1. Sn0.125Ge0.875/Ge heterostructure, (001) orientation, at the in-plane lattice constant of Si0.5Ge0.5: HSE06+SOC CBO (second layer − the first layer) 0.129 eV, VBO (first layer − the second layer) 0.258 eV, calculated bandgap of the second layer 0.681 eV
2. rhombohedral Zn2CuBa (R-3m, No. 166): DFT (r2SCAN) electronic density of states near the Fermi level (within about 0.2 eV) 0.617 states/eV per atom, ⟨vF⟩ 5.293 10⁵ m/s, direction-averaged Drude plasma frequency 5.146 eV, ħω_p,ab 5.948 eV, c-axis unscreened plasma energy 2.947 eV, bulk resistivity × MFP, directional mean 13.02 10⁻¹⁶ Ω m²
3. triclinic WMn2Se4 (P1, No. 1): DFT (r2SCAN) elastic stiffness constant C45 0.8 GPa, elastic stiffness constant C46 0.0 GPa, elastic stiffness constant C56 0.4 GPa
4. cubic nickel chromite (NiCr2O4) (Fd-3m, No. 227): HSE06+D3 (remark: D3 may have made this false) unit-cell parameter a 8.295 Å [experiment: a = 8.305 Å (spinel)]
5. tetragonal InNd2Ge2 (P4/mbm, No. 127): DFT (r2SCAN) (remark: 4f levels left out) calculated E_gap 0.00 eV
6. CsAu(110)/InP(110) junction: r²SCAN+rVV10 with HSE06 band edges VBO (film − the substrate) -0.0330 eV, CBO (film − the substrate) -0.345 eV
7. tetragonal AlGa12Y3 (P4/mmm, No. 123): DFT (r2SCAN) CIELAB lightness L* 90, CIELAB a* 0.00, CIELAB b* 0.00, C*ab 0.00
8. orthorhombic Al2Ti (010) surface (Pmmn, No. 59), 9.4 Å thick layer: BLYP (remark: doubtful: it includes the strain energy of another functional's geometry) specific surface energy 0.99 J/m2
9. triclinic MgFe4P4O16 (P-1, No. 2): r²SCAN+U volume per atom 11.4 Å³ per atom
10. monoclinic Bi2Ba4As (C2/m, No. 12): r²SCAN+rVV10 Bi-site Vzz 54.3 ×10²¹ V/m², EFG asymmetry parameter η at the Bi site 0.26, absolute value of the nuclear quadrupole coupling constant of bismuth 554 MHz, position of the highest-frequency peak in the bismuth NQR spectrum 91.9 MHz, As-site Vzz 6.64 ×10²¹ V/m², EFG asymmetry parameter η at the As site 0.04
11. cubic AlZnCoRh (110) surface (F-43m, No. 216), 8.2 Å thick layer: PBEsol+DMFT maximum long-time d-shell magnetic moment in the paramagnetic phase 1.070 μ_B, highest instantaneous on-site magnetic moment of the d electrons 1.571 μ_B, effective mass enhancement 3.043
12. cubic NiCo7Si16 (Fm-3m, No. 225), dilute solid solution of phosphorus: DFT (r2SCAN) (remark: it replaces Si) solution enthalpy at the solid solubility limit 0.23 eV, solute relaxation volume -1.1 Å³ per solute atom